Computed values

formula	symmetry	functional	result
KMgScS3	P21/m	r2SCAN+rVV10	number of electrons in occupied 3p states per K atom 6.0; centre of gravity of the occupied K 3p states with respect to the top of the valence band -12.89 eV; number of electrons in occupied 3d states per Sc atom 1.6; number of electrons in occupied 3p states per S atom 5.1; centre of gravity of the occupied S 3p states with respect to the top of the valence band -1.73 eV
monoclinic LuTlGeSe3	P2_1/m	r2SCAN+rVV10	number of electrons in occupied 4s states per Ge atom 1.6; centre of gravity of the occupied Ge 4s states with respect to the top of the valence band -7.51 eV; number of electrons in occupied 4p states per Ge atom 2.2; number of electrons in occupied 4p states per Se atom 4.5; centre of gravity of the occupied Se 4p states with respect to the top of the valence band -2.68 eV